First-principles data

DFT-LDA gives Pb3S2Se (P-3m1) a minimum optical phonon frequency ω_min at the Γ point (imaginary modes negative) of 48.07 cm⁻¹. WC predicts that CsCl-type CoSi (Pm-3m) (spins alternating (111) planes) has a D(E) averaged from about 0.4 eV below to about 0.4 eV above E_F of 0.908 states/eV per atom and a maximum site-projected spin moment of 0.000 μ_B. r2SCAN meta-GGA gives Au1 C1 K1 (Cmcm) a volume of 25 Å3/atom. HSE06 hybrid DFT predicts that InSbO2F4 (P2/c) has a calculated band gap of 3.1 eV.